DFT-PBEsol gives CsNa2F3 (Immm) a unit cell volume of 207.4 Å³, a number of formula units Z of 2 and a volume per atom of 17.28 Å³. DFT-r2SCAN gives Cs2AgYCl6 (Fm-3m) a unit cell volume of 1233 Å³ and a number of atoms in the cell of 40.